Calculated properties

Within DFT-PBEsol, Hf$_4$AlPb [I422] is found to have a min. optical phonon freq. at Γ (imag. as negative) of 47.16 cm⁻¹.
yttrium disilicate (110) deposited on germanium (111) was studied in r²SCAN+rVV10, where its ideal work of separation (W$_{sep}$) equals 0.822 J/m2, its shortest film–substrate distance equals 1.93 Å and its interface dipole barrier equals -1.04 eV.
Within DFT-r2SCAN, Hf$_4$InSn [Cmmm] is found to have an atomic volume of 22.0 Å³/atom.
Within DFT-r2SCAN, Rb$_2$Sn$_2$Ge$_2$O$_7$ [P$\bar{3}$m1] is found to have a distance to the convex hull of 0.0 meV atom⁻¹, an atomisation energy per atom of 4.56 eV per atom, a ρ of 4.73 g/cc and a ΔH$_f$ (incl. SOC) of -1.816 eV per atom.
Within r²SCAN with HSE06 band edges, Be on the B site (BeB) in heidornite (Na$_2$Ca$_3$B$_5$O$_8$(SO$_4$)$_2$(OH)$_2$Cl) (4e site, x = 0, y = 0.81, z = 0.25, in the growth limit that most favours the defect) (remark: further charges may be stable) is found to have a formation energy (charge 0, Fermi level at VBM) of 1.22 eV and a formation energy (charge -1, Fermi level at VBM) of 3.79 eV.
Na2BrI [P4/mmm] (P2/m order with 67% unlike pairs) was studied in DFT-r2SCAN, where its atomic volume equals 30.0 Å³/atom.
Ti(TeO$_3$)$_2$ [P2$_1$/c] was studied in DFT-r2SCAN, where its high-frequency relative permittivity equals 4.58, its ionic permittivity equals 20.1, its refraction index equals 2.14, its birefringence Δn equals 0.163, its sub-bandgap reflectance equals 0.132 and its electronic contribution to the polarizability equals 17.9 Å³ per formula unit.
Pd$_5$SnBi [P4/mmm] was studied in DFT-r2SCAN, where its real dielectric function ε$_1$(633 nm) equals -8.8 and its imaginary part of the dielectric function at 633 nm equals 20.
Within DFT-r2SCAN, IrCuZn2 [Pmmn] is found to have an unscreened Drude plasma energy of 5.62 eV, a smallest principal Drude plasma energy ħω_p of 4.95 eV, an energy of the lowest plasmon mode of 16.79 eV, a LSPR quality factor −ε′/ε″ (λ = 633 nm) of 0.59, a solar absorptance at zero transmittance of 34 % and a T$_{vis}$ of a 10 nm film of 28 %.
Within DFT-r2SCAN, Mg$_2$SiSe$_4$ [Pnma] is found to have an atomic volume of 23.4 Å³/atom.
Within DFT-r2SCAN, InAlF6 [P-31c] is found to have a K/μ of 1.15, a v$_l$ of 4.79 km s⁻¹, a transverse elastic wave velocity v$_t$ of 3.04 km s⁻¹, a v$_m$ of 3.34 km s⁻¹, a T$_{Debye}$ of 435 K and a κ$_L$,min of 1.2 W/m·K.
Ca₂CoO₆W [C2/m] was studied in r²SCAN+U, where its incompressibility equals 154 GPa.